HSE06 gives Li2FeO3 in C2/m a maximum on-site magnetic moment of 3.17 Bohr magnetons, a volume magnetization μ0M of 0.00 T and a ferromagnetic stabilization energy relative to the lowest competing magnetic order of -61 meV per magnetic atom.
r2SCAN predicts that BaLaPt50 in R-3 (remark: the magnetic order is undecided) has a maximum on-site magnetic moment of 0.19 Bohr magnetons, a volume magnetization μ0M of 0.10 T, a magnitude of the spin polarisation of the Fermi-level density of states of 5 % and a ferromagnetic stabilization energy relative to the lowest competing magnetic order of 0.0 meV per magnetic atom.
r²SCAN+U predicts that Ca₃Co₂Ge₃O₁₂ in #230 has a maximum on-site magnetic moment of 3.07 Bohr magnetons, a volume magnetization μ0M of 0.00 T and a ferromagnetic stabilization energy relative to the lowest competing magnetic order of -11 meV per magnetic atom.
r²SCAN+rVV10 predicts that 1T-Cl₂Ti (remark: the magnetic order is undecided) has a maximum on-site magnetic moment of 1.41 Bohr magnetons and a volume magnetization μ0M of 0.00 T.
r2SCAN predicts that BaCoGaN₂ in #1 (remark: the magnetic order is undecided) has a maximum on-site magnetic moment of 1.69 Bohr magnetons, a volume magnetization μ0M of 0.00 T, a magnitude of the spin polarisation of the Fermi-level density of states of 63 % and a ferromagnetic stabilization energy relative to the lowest competing magnetic order of -6 meV per magnetic atom.
r²SCAN+U predicts that La₂O₆TbTi in #14 (remark: 4f moments left out; the magnetic order is undecided) has a maximum on-site magnetic moment of 0.68 Bohr magnetons, a volume magnetization μ0M of 0.08 T and a ferromagnetic stabilization energy relative to the lowest competing magnetic order of 0.0 meV per magnetic atom.
r2SCAN gives AlGdO₂ in #123 (remark: the magnetic order is undecided) a maximum on-site magnetic moment of 7.23 Bohr magnetons, a volume magnetization μ0M of 0.97 T, a magnitude of the spin polarisation of the Fermi-level density of states of 78 % and a ferromagnetic stabilization energy relative to the lowest competing magnetic order of -4 meV per magnetic atom.
r2SCAN gives Zr2NiAl3 in R-3m a maximum on-site magnetic moment of 0.44 Bohr magnetons, a volume magnetization μ0M of 0.00 T, a magnitude of the spin polarisation of the Fermi-level density of states of 0.00 % and a ferromagnetic stabilization energy relative to the lowest competing magnetic order of -21 meV per magnetic atom.
r2SCAN gives FeGa₅Rh₆ in #65 a maximum on-site magnetic moment of 3.38 Bohr magnetons, a volume magnetization μ0M of 0.00 T, a magnitude of the spin polarisation of the Fermi-level density of states of 0.00 % and a ferromagnetic stabilization energy relative to the lowest competing magnetic order of -28 meV per magnetic atom.
r²SCAN+rVV10 predicts that Ca3Mg2Ni13 in R-3m has a maximum on-site magnetic moment of 0.55 Bohr magnetons, a volume magnetization μ0M of 0.22 T, a magnitude of the spin polarisation of the Fermi-level density of states of 39 % and a ferromagnetic stabilization energy relative to the lowest competing magnetic order of 12 meV per magnetic atom.
r2SCAN predicts that CdMnS2 in P3m1 has a maximum on-site magnetic moment of 4.20 Bohr magnetons, a volume magnetization μ0M of 0.00 T and a ferromagnetic stabilization energy relative to the lowest competing magnetic order of -83 meV per magnetic atom.
r²SCAN+U predicts that F₄₈Ga₇InTi₈ in #2 (remark: the magnetic order is undecided) has a maximum on-site magnetic moment of 0.73 Bohr magnetons, a volume magnetization μ0M of 0.11 T and a ferromagnetic stabilization energy relative to the lowest competing magnetic order of 0.0 meV per magnetic atom.
r²SCAN+U predicts that Nb₃O₈V₃ in #4 has a maximum on-site magnetic moment of 2.19 Bohr magnetons, a volume magnetization μ0M of 0.00 T and a ferromagnetic stabilization energy relative to the lowest competing magnetic order of -169 meV per magnetic atom.
r2SCAN gives Ge₁₀ReU₂ in #123 a maximum on-site magnetic moment of 2.05 Bohr magnetons, a volume magnetization μ0M of 0.00 T, a magnitude of the spin polarisation of the Fermi-level density of states of 0.00 % and a ferromagnetic stabilization energy relative to the lowest competing magnetic order of -27 meV per magnetic atom.
r2SCAN gives CCoLa in #123 a maximum on-site magnetic moment of 1.29 Bohr magnetons, a volume magnetization μ0M of 0.00 T, a magnitude of the spin polarisation of the Fermi-level density of states of 0.00 % and a ferromagnetic stabilization energy relative to the lowest competing magnetic order of -98 meV per magnetic atom.
r2SCAN predicts that Ba₃N₄Zn₃ in #2 has a maximum on-site magnetic moment of 0.21 Bohr magnetons, a volume magnetization μ0M of 0.00 T, a magnitude of the spin polarisation of the Fermi-level density of states of 0.00 % and a ferromagnetic stabilization energy relative to the lowest competing magnetic order of -24 meV per magnetic atom.
r2SCAN gives 6H-MnO₃Sr in #194 a maximum on-site magnetic moment of 2.39 Bohr magnetons, a volume magnetization μ0M of 0.00 T and a ferromagnetic stabilization energy relative to the lowest competing magnetic order of -97 meV per magnetic atom. Measurements on MnO3Sr (cubic, Pm-3m) find an ordered moment of 2.6 μB (for Mn, 77 K).
r²SCAN+U+rVV10 predicts that C₃CrO₆ in #48 has a maximum on-site magnetic moment of 2.46 Bohr magnetons, a volume magnetization μ0M of 0.00 T and a ferromagnetic stabilization energy relative to the lowest competing magnetic order of -9 meV per magnetic atom.
r2SCAN predicts that Ni₂O₄Zn in #88 has a maximum on-site magnetic moment of 0.86 Bohr magnetons, a volume magnetization μ0M of 0.34 T and a ferromagnetic stabilization energy relative to the lowest competing magnetic order of 5 meV per magnetic atom.
r2SCAN gives C₂Fe₁₇Tb₂ in #12 (remark: 4f moments left out) a maximum on-site magnetic moment of 2.96 Bohr magnetons, a volume magnetization μ0M of 1.81 T, a magnitude of the spin polarisation of the Fermi-level density of states of 17 % and a ferromagnetic stabilization energy relative to the lowest competing magnetic order of 56 meV per magnetic atom.
r²SCAN+rVV10 predicts that CrGa₂ScSe₆ in #31 (remark: the magnetic order is undecided) has a maximum on-site magnetic moment of 2.94 Bohr magnetons, a volume magnetization μ0M of 0.00 T and a ferromagnetic stabilization energy relative to the lowest competing magnetic order of 0.0 meV per magnetic atom.
r2SCAN gives BiCu₃Ni₄O₁₂ in #204 a maximum on-site magnetic moment of 0.92 Bohr magnetons, a volume magnetization μ0M of 0.25 T, a magnitude of the spin polarisation of the Fermi-level density of states of 100 % and a ferromagnetic stabilization energy relative to the lowest competing magnetic order of 19 meV per magnetic atom.
HSE06 predicts that Au3Cr7O12 in P63/mcm has a maximum on-site magnetic moment of 2.47 Bohr magnetons, a volume magnetization μ0M of 0.00 T and a ferromagnetic stabilization energy relative to the lowest competing magnetic order of -53 meV per magnetic atom.
r2SCAN predicts that Cs2Ag4CdFe6F26 in R-3m (remark: the magnetic order is undecided) has a maximum on-site magnetic moment of 3.94 Bohr magnetons, a volume magnetization μ0M of 0.00 T and a ferromagnetic stabilization energy relative to the lowest competing magnetic order of -76 meV per magnetic atom.